First-principles data

1. Sb2Se in P-3m1: r2SCAN+rVV10 ⟨V_Bader⟩(Sb) 28.8 Å3, ⟨V_Bader⟩(Se) 29.5 Å3